First-principles data

Crystal; Space group; Functional; Result
orthorhombic F7Fe4O; Cmc21, No. 36; r2SCAN+U; "hydrostatic pressure coefficient of the energy gap -16.8 meV/GPa; theoretical V(dE_g/dV) 1.86 eV; theoretical slope of the minimum direct gap vs. ln(V/V0) 0.74 eV; d ln M/d ln V 0.09; modulus of hydrostatic compression 111 GPa"
tetragonal K2O7Zn6; P42/mnm, No. 136; r2SCAN meta-GGA; "hydrostatic pressure coefficient of the energy gap 18.4 meV/GPa; theoretical V(dE_g/dV) -1.83 eV; theoretical slope of the minimum direct gap vs. ln(V/V0) -1.83 eV; modulus of hydrostatic compression 99.4 GPa"